Simulation summary

- C$_{28}$H$_{34}$CoN$_{4}$O$_{12}$ [P-1]: r²SCAN+rVV10 mean Co spin magnetic moment including the spin polarization it induces 3 Bohr magnetons
- Ba$_{2}$SrRuO$_{6}$ [Fm-3m]: r2SCAN mean Ru spin magnetic moment including the spin polarization it induces 1.98 Bohr magnetons
- gadolinium aluminate [R-3c]: r2SCAN mean Gd spin magnetic moment including the spin polarization it induces 7 Bohr magnetons
- GdYI6 [C2]: r²SCAN+rVV10 mean Gd spin magnetic moment including the spin polarization it induces 7 Bohr magnetons
- Mg14NiMnO16 [Pmmm]: r2SCAN mean Ni spin magnetic moment including the spin polarization it induces 1.85 Bohr magnetons, mean Mn spin magnetic moment including the spin polarization it induces 4.88 Bohr magnetons
- Rb3SrMn2F9 [P-3m1]: r²SCAN+U mean Mn spin magnetic moment including the spin polarization it induces 5 Bohr magnetons
- ZrMnNiAl$_{5}$ [I4mm]: r2SCAN mean Mn spin magnetic moment including the spin polarization it induces 3.22 Bohr magnetons
- Ti4VO8 [P1]: r²SCAN+U mean V spin magnetic moment including the spin polarization it induces 3 Bohr magnetons